Task: estimate the DFT-r2SCAN result for BiCo6Y12 (Im-3, No. 204).
Answer: nearest-neighbour spacing d(Co–Co) 2.16 angstrom, distance between the nearest yttrium and cobalt atoms 2.69 angstrom and distance between the nearest yttrium and bismuth atoms 3.53 angstrom

Q: What does r2SCAN+rVV10 give for Te6Tl3U2Y (C2/m, No. 12)?
A: The distance between the nearest yttrium and tellurium atoms is 3.10 angstrom, the distance between the nearest uranium and tellurium atoms is 3.16 angstrom and the distance between the nearest thallium and tellurium atoms is 3.43 angstrom.

Task: estimate the DFT-r2SCAN result for tetragonal LaOF (P4/nmm).
Answer: distance between the nearest lanthanum and oxygen atoms 2.39 angstrom and distance between the nearest lanthanum and fluorine atoms 2.63 angstrom

Q: What does r2SCAN+rVV10 give for C13H20Cl2N2Ru (Cc, No. 9)?
A: The distance between the nearest nitrogen and hydrogen atoms is 1.02 angstrom, the distance between the nearest hydrogen and carbon atoms is 1.08 angstrom, the distance between the nearest nitrogen and carbon atoms is 1.33 angstrom, the nearest-neighbour spacing d(C–C) is 1.36 angstrom, the distance between the nearest nitrogen and ruthenium atoms is 2.17 angstrom and the distance between the nearest hydrogen and chlorine atoms is 2.36 angstrom.